Simulation summary

r²SCAN gives potassium bismuth tungstate (I$\bar{4}$, #82) (with the lattice vectors of AgBiW$_{2}$O$_{8}$) a static dielectric constant κ of 31.3.